Calculated properties

With r2SCAN, we obtain for Ca2Pd2Al3 (C2/m) a unscreened plasma energy of free electrons of 4.39 eV, a least unscreened plasma energy over polarisations of 3.41 eV, a lowest plasmon of 12.91 eV, a plasmonic quality −ε1/ε2 at 633 nm of 0.52, a sunlight absorbed by an opaque piece of 39 % and a daylight through a 10 nm film of 37 %.

With r2SCAN, we obtain for tetragonal GaSeZr (P4/nmm) a volume of 19.4 Å³/atom.